cubic LaAlO3 (space group Pm-3m), holes
functional: r2SCAN with spin–orbit coupling
600 K Seebeck coefficient when doped to 1e+18 carriers per cubic centimeter: 828 uV/K
600 K Seebeck coefficient when doped to 1e+19 carriers per cubic centimeter: 630 uV/K
600 K Seebeck coefficient when doped to 1e+20 carriers per cubic centimeter: 432 uV/K
600 K Seebeck coefficient when doped to 1e+21 carriers per cubic centimeter: 240 uV/K

trigonal Ti$_{3}$InSe$_{6}$ (space group P$\bar{3}$m1)
functional: r2SCAN+rVV10, for the best-conducting or the mean polarisation
remark: above a zero of ε1 at 0.50 eV that is too damped to count
E$_{pl}$ of the lowest plasmon mode (best-conducting or average polarization): 7.00 eV

rhombohedral Ga$_{2}$O$_{3}$ (space group R$\bar{3}$), at 3 GPa
functional: rVV10
calculated bandgap: 2.86 eV
observed: Ga2O3 (C2/m) at ambient pressure: band gap 4.9 eV (direct)

cubic SnNiCoMg (space group F$\bar{4}$3m)
functional: r2SCAN with spin–orbit coupling
orbital moment per Co atom (M ∥ a): 0.056 μ_B
orbital moment per Ni atom (M ∥ a): 0.013 μ_B

I4/mmm Tb2O2Te(103) on P-3m1 CaCd2P2(10-11)
functional: r2SCAN+rVV10
ideal work of separation: 1.16 J m⁻²
minimum distance across the interface d$_{min}$: 2.27 angstrom
potential step due to the interface dipole: 0.07 eV

rhombohedral Cr$_{3}$MnNa$_{3}$Se$_{8}$ (space group R$\bar{3}$m)
functional: r2SCAN with spin–orbit coupling
magnetic hardness parameter κ: 1.09
BH_max limit: 36 kJ/m³
spin-only saturation magnetization μ₀M_s: 0.43 T

F-43m CdTe(100) on F-43m InSb(100), fit 2
functional: r2SCAN+rVV10 with dielectric-dependent hybrid r2SCAN band edges
band offset VBM(CdTe) − VBM(InSb): -0.62 eV
observed: the interface of InSb with CdTe: valence band offset 0.87 eV (in size, (100) face, room temperature deposit, not ordered, abrupt interface, soft X-ray photoemission)

KIO3 (space group R3c)
functional: r²SCAN
remark: signs depend on the cell's orientation
piezoelectric strain tensor component d$_{15}$: 25.9 pC/N
piezoelectric strain tensor component d$_{22}$: 6.0 pC/N
piezoelectric strain tensor component d$_{31}$: -13.0 pC/N
piezoelectric strain tensor component d$_{33}$: 73.5 pC/N

rhombohedral Al$_{2}$Sc$_{4}$Y (space group R$\bar{3}$m)
functional: r²SCAN
Y 4d partial density of states at the Fermi level per eV per Y atom: 0.79
Sc 3d partial density of states at the Fermi level per eV per Sc atom: 1.00
Al 3p partial density of states at the Fermi level per eV per Al atom: 0.25

SnNb2Te4 (space group P21/c)
functional: r2SCAN+rVV10
Nb–Te nearest-neighbor distance: 2.82 angstrom
Sn–Nb nearest-neighbor distance: 2.90 angstrom

amorphous Si77Sr14Mg9 oxide
functional: r2SCAN+rVV10
remark: a learned potential made the glass
mean Born effective charge of magnesium: 1.95 e
mean Born effective charge of oxygen: -1.67 e
mean Born effective charge of silicon: 3.17 e
mean Born effective charge of strontium: 2.42 e

monoclinic GdIBr (space group Pm)
functional: r2SCAN+rVV10
magnetization M: 0.00 μB/atom

monoclinic BiSe$_{2}$ (space group C2/m)
functional: r2SCAN and r2SCAN+rVV10
highest polar LO phonon frequency: 193 1/cm

trigonal CoMgTeO$_{6}$ (space group P312)
functional: r2SCAN with spin–orbit coupling
Co orbital moment for magnetization along [0 −0.06 1]: 0.010 μ_B
Co orbital moment for magnetization along [0 1 0.08]: 0.050 μ_B

monoclinic ZrO2 (space group P21/c), N on O's site next to Si on Zr's site
functional: r²SCAN
remark: the host may rearrange around N_O–Si_Zr(+7); N_O–Si_Zr(+7) may not be converged; N_O–Si_Zr(+5) can rearrange into a lower defect; N_O–Si_Zr(+5) may not be converged
charge-state transition level (+7/+5) referenced to the VBM: -0.46 eV

MgAl2Si6O16 (space group P1)
functional: r²SCAN
maximum e$_{31}$,f: 0.20 C m⁻²
energy harvesting figure of merit in the optimum orientation: 0.92 GPa